Simulation summary

crystal  symmetry  theory  remark  result
orthorhombic HfTaCrN3  Imm2, #44  PBEsol  -  unit cell volume (Z = 2) 123.0 Å³
tetragonal Fe7Al  I4/mmm, #139  PBEsol  -  cell volume (Z = 2) 177.1 Å³
thortveitite-type manganese(II) pyrovanadate  -  LDA+U  not the ground state  cell volume 268.4 Å³; number of formula units Z 2
NiAl  P6/mmm  r2SCAN  -  unit cell volume (Z = 3) 82.48 Å³
monoclinic Li7Mn2O6F3  C2/m, #12  r²SCAN+U  -  unit cell volume (Z = 4) 586.1 Å³
tetragonal Sr2MgAu4Sn3  P-4m2, #115  r2SCAN  -  volume of the conventional unit cell 246.2 Å³; number of formula units Z 1
tetragonal Ga3PAs2  I-4m2, #119  PET-OMAD-S (machine-learned potential)  -  volume of the unit cell 261.6 Å³; number of formula units Z 2
monoclinic SnSi3CGe3  Cm, #8  PET-OMAD-S+D3(BJ) (machine-learned potential)  -  unit cell volume (Z = 2) 300.3 Å³
orthorhombic MnFe2Co3Ni6  Pmm2, #25  MACE-MPA-0 (machine-learned potential)  -  cell volume (Z = 1) 135.2 Å³
rhombohedral metallic silver  R-3m, #166  CHGNet 0.3.0 (machine-learned potential)  -  cell volume V (hexagonal axes) 161.9 Å³; number of atoms in the cell 9
trigonal Pt3SSe5  P3m1, #156  rVV10  -  unit cell volume (9 atoms) 191.8 Å³
monoclinic Li2MnVF6  P2/c, #13  r²SCAN+U  -  volume of the unit cell 224.4 Å³; number of atoms in the cell 20
tetragonal La3AuN  P4/mbm, #127  r²SCAN+rVV10  -  unit-cell volume 251.4 Å³; number of formula units Z 2; volume per atom 25.14 Å³
monoclinic Mg2PtCuIn2  C2, #5  PBE  -  volume of the conventional unit cell 233.3 Å³; number of atoms in the cell 12; volume per atom 19.44 Å³
monoclinic beryllium dihydroxide  C2, #5  r²SCAN+rVV10  -  volume of the unit cell (10 atoms) 68.80 Å³
tetragonal Hf4CrN5  I4/m, #87  PBEsol  -  cell volume V (20 atoms) 217.7 Å³; volume per atom 10.88 Å³
triclinic Ti15SiO32  P1, #1  r²SCAN+U  -  cell volume V (Z = 1) 541.4 Å³
hexagonal Ca6Sn2Ge  P-62m, #189  r2SCAN  -  unit cell volume 277.1 Å³; number of atoms in the cell 9
cubic Fe4SiGe3  Im-3m, #229  PBEsol  -  unit-cell volume 182.5 Å³; number of formula units Z 2
rhombohedral Ga5N2PAs2  R3m, #160  r2SCAN  -  unit cell volume (hexagonal axes) 524.3 Å³; number of atoms in the cell 30
FeCoNiPt  Pmmm  PBEsol  -  volume of the conventional unit cell 47.73 Å³; number of formula units Z 1
orthorhombic NbW2Si6  Fmmm, #69  PBEsol  -  unit cell volume (Z = 4) 494.6 Å³
cubic Hf4BC3  Pm-3m, #221  LDA  -  conventional cell volume (8 atoms) 98.36 Å³
triclinic Ca5Mg2F12  P-1, #2  r2SCAN  -  unit cell volume 283.5 Å³; number of formula units Z 1
tetragonal CaPdAl6  P4/mmm, #123  LDA  -  cell volume (Z = 1) 149.1 Å³
monoclinic In2SbBi  P21/m, #11  PET-OMAD-S (machine-learned potential)  -  volume of the conventional unit cell (8 atoms) 226.8 Å³
RaAgAmTe3  Cmcm  r²SCAN+rVV10  -  conventional cell volume (24 atoms) 813.4 Å³
rhombohedral indium(II) sulfide  R3m, #160  PET-OMAD-S+D3(BJ) (machine-learned potential)  -  volume of the conventional unit cell (hexagonal axes) 294.3 Å³; number of formula units Z 6
monoclinic Hf3Nb2N5  C2/m, #12  r2SCAN  -  cell volume V 225.1 Å³; number of atoms in the cell 20; volume per atom 11.25 Å³
tetragonal silicon(IV) sulfide  I-42d, #122  PBEsol  -  unit cell volume 260.2 Å³; number of atoms in the cell 12; volume per atom 21.69 Å³
tetragonal Ti3Fe2Al3  P4/mmm, #123  PBE  -  unit cell volume (Z = 1) 114.6 Å³; volume per atom 14.33 Å³
HfSnSe4  C2/m  PET-MAD-S 1.6+D3(BJ) (machine-learned potential)  -  unit cell volume 620.4 Å³; number of formula units Z 4